Simulation summary

| formula | space group | theory | result |
|---|---|---|---|
| Ca3YbN2I2 | P3m1 | DFT (r2SCAN) | Yb–N nearest-neighbor distance 2.46 Å; Ca–N nearest-neighbor distance 2.48 Å; Yb–I nearest-neighbor distance 3.23 Å; Ca–I nearest-neighbor distance 3.26 Å |
| C12H19BO4 | P-1 | r2SCAN+rVV10 | H–O nearest-neighbor distance 0.97 Å; C–H nearest-neighbor distance 1.08 Å; C–O nearest-neighbor distance 1.35 Å; B–O nearest-neighbor distance 1.36 Å; first-neighbor distance r(C–C) 1.38 Å |
| SnNbMoO6 | P42nm | r2SCAN+U | Nb–O nearest-neighbor distance 1.97 Å; Sn–O nearest-neighbor distance 2.06 Å; Mo–O nearest-neighbor distance 2.11 Å |
| SrPdZn2In | Imm2 | DFT (r2SCAN) | Pd–Zn nearest-neighbor distance 2.53 Å; Pd–In nearest-neighbor distance 2.68 Å; Sr–Zn nearest-neighbor distance 3.35 Å |
| Gd3MgO | Pm-3m | DFT (r2SCAN) | Gd–O nearest-neighbor distance 2.44 Å; Gd–Mg nearest-neighbor distance 3.46 Å |
| NbRu3 | P63/mmc | DFT (r2SCAN) | first-neighbor distance r(Ru–Ru) 2.70 Å; Nb–Ru nearest-neighbor distance 2.71 Å |
| Tb2Co3Ga9 | Cmcm | DFT (r2SCAN) | Co–Ga nearest-neighbor distance 2.48 Å; Tb–Ga nearest-neighbor distance 2.95 Å |
| Pb3O2(SO3) | Cmc21 | r2SCAN+rVV10 | S–O nearest-neighbor distance 1.53 Å; Pb–O nearest-neighbor distance 2.20 Å |
| LaMg2Ni | Cmcm | DFT (r2SCAN) | La–Ni nearest-neighbor distance 2.76 Å; Mg–Ni nearest-neighbor distance 2.76 Å |
| La5As4Se | I4/mmm | r2SCAN+rVV10 | La–As nearest-neighbor distance 3.01 Å; La–Se nearest-neighbor distance 3.08 Å |
| C10H21ClCuN3Si | P-1 | r2SCAN+rVV10 | H–C nearest-neighbor distance 1.09 Å; N–C nearest-neighbor distance 1.33 Å; N–Si nearest-neighbor distance 1.78 Å; N–Cu nearest-neighbor distance 1.85 Å; Cu–Cl nearest-neighbor distance 2.09 Å |
| Tl2UI4Br2 | C2/m | r2SCAN+U | U–Br nearest-neighbor distance 2.74 Å; U–I nearest-neighbor distance 3.04 Å; Tl–Br nearest-neighbor distance 3.50 Å |
| disilver telluride | Pmmn | DFT (r2SCAN) | Ag–Te nearest-neighbor distance 2.87 Å |
| K3Cu3Th2S7 | Cmcm | DFT (r2SCAN) | Cu–S nearest-neighbor distance 2.32 Å; Th–S nearest-neighbor distance 2.77 Å; K–S nearest-neighbor distance 3.14 Å |
| ScHfCu4 | P4/mmm | DFT (r2SCAN) | first-neighbor distance r(Cu–Cu) 2.63 Å; Hf–Cu nearest-neighbor distance 2.70 Å; Sc–Cu nearest-neighbor distance 2.70 Å |
| C11H17NO5 | P21 | r2SCAN+rVV10 | C–H nearest-neighbor distance 1.09 Å; C–N nearest-neighbor distance 1.15 Å; C–O nearest-neighbor distance 1.21 Å |